Simulation summary

Compound, Symmetry, Functional, ωp [eV], rms band velocity at the Fermi level [×10⁵ m/s], Resistivity–mean free path product (ρλ) [×10⁻¹⁶ Ω m²], Smallest intraband plasma frequency [eV], Largest principal plasma frequency [eV], ρλ along the most favorable axis [×10⁻¹⁶ Ω m²]
orthorhombic Co1 Fe3 Ti4, Pmmm, r2SCAN, 4.16, 4.45, 13.6, 3.88, 4.44, 12.2